Computed values

According to DFT-PBEsol, ZrWTi2Ge4 (I-4m2) (remark: doubtful) has a phonon-limited resistivity at 300 K of 164.7 μΩ cm. At the DFT-PBE level, cubic Rh3Mg4 (I-43d) (no spin) shows a density of 5.75 g/cm³, a cohesive energy of 3.54 eV/atom and a states at Fermi level of 0.52 per eV per atom.